{"formula": "tetragonal Sr3Cr2O6", "sg": "I4/mmm", "xc": "r²SCAN+U", "elastic constant C11 [GPa]": 240, "elastic constant C12 [GPa]": 93.2, "elastic constant C13 [GPa]": 64.5, "elastic constant C33 [GPa]": 212, "elastic constant C44 [GPa]": 52.4, "elastic constant C66 [GPa]": 99.1}